## HNiOCl (R3m), (010)-oriented surface, slab thickness = 8.1 Å
HSE06 results
remark: doubtful: the result may have an error that comes from the set-up or the analysis
highest spin magnetic moment among all atomic sites: 1.711 Bohr magnetons

## Bi(HSeO3)(SeO3) (Cmc2_1), n-type conduction
HSE06+SOC results
absolute Seebeck coefficient S(T = 600 K) at doping level N = 1e+18 cm⁻³: -632 uV/K
absolute Seebeck coefficient S(T = 600 K) at doping level N = 1e+19 cm⁻³: -434 uV/K
absolute Seebeck coefficient S(T = 600 K) at doping level N = 1e+20 cm⁻³: -242 uV/K
absolute Seebeck coefficient S(T = 600 K) at doping level N = 1e+21 cm⁻³: -83 uV/K

## KPb2IO6 (P2_1/c)
r2SCAN results
m_h* (∥ b): 5.0 m₀
m*_h (13° off [10−1]): 5.0 m₀
m*_h (24° off [101]): 5.4 m₀

## NbW2Se2S4 (R3m)
r²SCAN+rVV10 results
mean Bader charge on niobium atoms: 1.43 e
mean Bader charge on tungsten atoms: 1.49 e
mean Bader charge on selenium atoms: -0.72 e
mean Bader charge on sulfur atoms: -0.74 e

## TlScS2 (P6_3/mmc), holes
r²SCAN+SOC results
remark: The undoped crystal's own electrons and holes change the coefficient by 10 μV/K or more up to 10¹⁸ per cm³ at 900 K, and the second set's often at heavier doping and lower temperature too. Those values hang on the gap, and on giving electrons and holes the same relaxation time. r2SCAN usually makes a gap too narrow. HSE06 gives these bands a gap of 1.27 eV
maximum PF/τ at 300 K: 3.5 ×10¹⁰ W/(m K² s)
maximum PF/τ at 600 K: 9.0 ×10¹⁰ W/(m K² s)

## KNa2NiO2 (P2_1/c)
r2SCAN results
net magnetic moment μ: 0.00 μB/atom

## CaAs2O6 (P-31m), temperature: 300
r2SCAN results
largest eigenvalue of κ_lat (r2SCAN, phonon BTE, T = 300 K): 21.72 W/(m K)
Tr(κ_L)/3 of the isotopically pure material at 300 K (BTE, r2SCAN functional): 17.23 W/(m K)
r2SCAN BTE 4ph share of heat-carrying phonon scattering at T = 300 K: 3.0 %
phonon MFP at 50% of cumulative κ_L at 300 K from the Boltzmann transport equation with r2SCAN: 35.1 nm
a-axis lattice thermal conductivity at 300 K (r2SCAN, phonon BTE): 21.72 W/(m K)
lattice thermal cond. κ_latt ∥ b (T = 300 K, r2SCAN, Boltzmann eq.): 21.72 W/(m K)

## Ca2ZnP2 (Cmc2_1), T/K = 600
r2SCAN results
frequency at 50% cumulative lattice thermal conductivity for 100 nm grains: 64 1/cm
frequency at 90% cumulative lattice thermal conductivity for 100 nm grains: 197 1/cm

## Ba2Zn4Sn3Bi (P-4m2)
r2SCAN results
mean Bader charge on barium atoms: 1.27 e
mean Bader charge on zinc atoms: -0.07 e
mean Bader charge on tin atoms: -0.59 e
mean Bader charge on bismuth atoms: -0.48 e

## YAB (yttrium aluminum borate) (R32), (10-11)-oriented surface, O-terminated, with O and B beneath, from the bulk band edges
HSE06 results
surface IP: 8.60 eV

## SrZrGeO5 (C2/c)
r2SCAN results
bulk modulus B_0: 107 GPa

## TaNbMoP3 (R3)
r2SCAN results
atomic volume: 15.4 A^3/atom

## SnTa(PO4)3 (R3c)
r2SCAN results
energy above the ground-state hull: 0.0 meV per atom
cohesive energy E_c: 5.74 eV atom⁻¹
theoretical density: 3.98 g cm⁻³
ΔH_f (incl. SOC): -2.480 eV atom⁻¹

## CaSc3Cu8 (P3m1)
r2SCAN results
mean Bader basin volume V_Bader of Ca: 12.6 Å3
mean Bader basin volume V_Bader of Sc: 12.0 Å3
mean Bader basin volume V_Bader of Cu: 16.8 Å3

## KSbSe2 (P-1), at the r2SCAN+rVV10 geometry
LC-ωPBE results
calculated minimum direct band gap: 6.43 eV

## Nb6RuSn (Pm-3)
PET-MAD-S 1.6 (machine-learned potential) results
frequency of the lowest Γ-point optical mode (negative values denote imaginary frequencies): 86.07 1/cm

## In3S4 (C2/m)
anisotropic Eliashberg theory in PBEsol results
critical temperature within the anisotropic Migdal–Eliashberg formalism: 0.7 K

## PrMgSi2 (I4_1/amd)
r2SCAN results
imaginary dielectric function ε_2 (interband only) at 0.5 eV: 55
imaginary dielectric function ε_2 (interband only) at 0.75 eV: 32
imaginary dielectric function ε_2 (interband only) at 1 eV: 29
imaginary dielectric function ε_2 (interband only) at 1.25 eV: 26
imaginary dielectric function ε_2 (interband only) at 1.5 eV: 23
imaginary dielectric function ε_2 (interband only) at 2 eV: 22

## monoclinic chromium monosulfide
r²SCAN0 results
local spin moment on Cr: 3.47 Bohr magnetons
experimental value: ordered moment = 3.4 μB (for Cr, 77 K)

## Pt2Ag3 (Immm)
HSE06 results
density of states within about 0.2 eV of the Fermi energy: 0.298 states/eV per atom

## NaAs3O4I2 (Amm2)
TASK results
calculated VBM–CBM gap: 0.74 eV

## AgCuInGaTe4 (I-4)
r²SCAN+rVV10 results
Ga quadrupolar coupling constant C_Q (absolute value): 2.17 MHz
highest nuclear quadrupole resonance frequency of gallium: 1.08 MHz
electric field gradient V_zz at Te: -26.3 ×10²¹ V/m²
Te quadrupolar asymmetry parameter η_Q: 0.71

## La3Sc (I4/mmm)
r2SCAN results
modulus of rigidity: 18.7 GPa
Young's modulus: 46.5 GPa
Poisson coefficient: 0.24
theoretical density: 5.72 g cm⁻³
B: 30.1 GPa
elastic anisotropy index Aᵁ: 0.99

## Y3GaTe2 (C2/m)
PBEsol results
theoretical density: 6.02 g cm⁻³
E_hull (compound itself excluded from the hull): 31 meV per atom
DOS at the Fermi level: 0.29 per eV per atom

## magnesium sulphide (R3m)
r2SCAN results
largest linear electro-optic coefficient: 1.13 pm/V
max. electro-optic FOM (n³r): 8.36 pm/V
maximum electro-optic figure of merit n³r/ε (ε along the field): 1.28 pm/V

## Ca4SnTe5 (I4/mmm)
PBEsol results
E_f: -1.38 eV atom⁻¹

## KBN2H6 (P21), holes
HSE06+SOC results
remark: The holes are so heavy that they may hop rather than move in bands, which the calculation assumes
absolute Seebeck coefficient S(T = 300 K) at doping level N = 1e+18 cm⁻³: 771 uV/K
absolute Seebeck coefficient S(T = 300 K) at doping level N = 1e+19 cm⁻³: 573 uV/K
absolute Seebeck coefficient S(T = 300 K) at doping level N = 1e+20 cm⁻³: 376 uV/K
absolute Seebeck coefficient S(T = 300 K) at doping level N = 1e+21 cm⁻³: 184 uV/K

## Pd7SnGe2 (I4/mmm)
r2SCAN results
Pd 4d contribution to N(E_F) in states per eV per Pd atom: 0.18
Sn 5s contribution to N(E_F) in states per eV per Sn atom: 0.064
Sn 5p contribution to N(E_F) in states per eV per Sn atom: 0.40
Ge 4s contribution to N(E_F) in states per eV per Ge atom: 0.067
Ge 4p contribution to N(E_F) in states per eV per Ge atom: 0.34

## RbTlOsCl6 (C2), osmium-189 Mössbauer spectra
r²SCAN+rVV10 results
osmium isomer shift δ_IS (rel. to Ir-189 source): 1.04 mm/s

## manganese molybdate (I-4)
r²SCAN+U+rVV10 results
energy above the ground-state hull: 168 meV per atom
theoretical density: 2.18 g cm⁻³
experimental value: MnMoO4 (α, C2/m): density = 4.178 g/cm³ (from lattice constants)

## NiS (P42/m)
r2SCAN results
bulk modulus B_0: 128 GPa
experimental value: NiS (phase not stated): bulk modulus = 156 GPa

## CaCeInCl6 (P-31c)
r²SCAN+U results
atomic volume: 33.4 A^3/atom